| Formula | Space group | Functional | Remark | Result |
|---|---|---|---|---|
| LaRuC | P4/nmm, No. 129 | PET-MAD-S 1.6 (machine-learned potential) | - | cell volume V 115.7 Å³; number of formula units Z 2 |
| Cu2CdSiSe4 | Pmn21 | r2SCAN+rVV10 | - | conventional cell volume 353.4 Å³; number of formula units Z 2 |
| ZrAuAl | P-6m2 | rev-vdW-DF2 | - | unit cell volume (Z = 1) 55.56 Å³ |
| KCo₂S₃ | Cmcm, No. 63 | r²SCAN | - | unit cell volume (Z = 4) 531.4 Å³; volume per atom 22.14 Å³ |
| LaSnSbO₆ | P3̄1m, No. 162 | r²SCAN | - | volume of the conventional unit cell (18 atoms) 260.9 Å³ |
| Ba₂InBSe₅ | Pmm2, No. 25 | r²SCAN | - | cell volume V (9 atoms) 275.8 Å³; volume per atom 30.65 Å³ |
| GaAl4Sb5 | R3m | r2SCAN+rVV10 | - | conventional cell volume (hexagonal axes) 871.5 Å³; number of formula units Z 3 |
| Zr₄TiNbN₆ | Amm2, No. 38 | GGA-PBEsol | - | unit cell volume (Z = 2) 267.8 Å³; volume per atom 11.16 Å³ |
| NaBaHfBiO₆ | F4̄3m, No. 216 | MACE-MPA-0 (machine-learned potential) | - | unit cell volume 590.1 Å³; number of formula units Z 4 |
| Au₂Al | P6̄2m, No. 189 | EAM (force field) | doubtful: it relaxed to a cell whose proportions differ from the given one's by over 8% | unit cell volume 154.8 Å³; number of formula units Z 3 |
| ZrPdGa | Cm, No. 8 | HSE06 | - | unit-cell volume (Z = 2) 102.6 Å³; volume per atom 17.10 Å³ |
| Ba₂Cu₃ | R3̄m, No. 166 | PET-OMat-S (machine-learned potential) | - | unit cell volume (hexagonal axes, Z = 3) 436.1 Å³ |
| AlB2-type HfB2 | P6/mmm | MACE-MPA-0 (machine-learned potential) | - | cell volume V 29.95 Å³; number of formula units Z 1 |
| GaVC₂ | P6₃mc, No. 186 | PET-OMAD-S (machine-learned potential) | - | unit cell volume 94.22 Å³; number of atoms in the cell 8 |
| Pt10GaPb | Pmmm | HISS | - | conventional cell volume (12 atoms) 185.9 Å³ |
| rock-salt HgTe | Fm-3m | r²SCAN | - | cell volume (8 atoms) 226.6 Å³ |
| Zr₂VW₃ | P4/mmm, No. 123 | r2SCAN+SOC | - | conventional cell volume 104.0 Å³; number of formula units Z 1 |
| SrFe2Sb2 | P-3m1 | HSE12s | doubtful: it relaxed to a cell whose proportions differ from the given one's by over 8% | cell volume V (Z = 1) 134.4 Å³ |
| Cu₂InBS₄ | I4̄, No. 82 | PET-OMAD-S (machine-learned potential) | - | unit cell volume 273.4 Å³; number of formula units Z 2 |
| GeSiTe₂ | P6₃mc, No. 186 | r²SCAN | - | unit-cell volume 227.1 Å³; number of formula units Z 2 |
| sodium sulfate-V | - | r²SCAN | - | cell volume 698.9 Å³; number of atoms in the cell 56; volume per atom 12.48 Å³ |
| Ge₇Se₆Te | C2/m, No. 12 | GGA-PBEsol | - | conventional cell volume (28 atoms) 619.0 Å³ |
| Ba₃CaTe₂Se₂ | Ima2, No. 46 | GGA-PBEsol | - | unit cell volume 1147 Å³; number of formula units Z 4 |
| Sc6C3N2 | R-3m | MACE-MPA-0 (machine-learned potential) | - | conventional cell volume (hexagonal axes, Z = 3) 494.8 Å³; volume per atom 15.00 Å³ |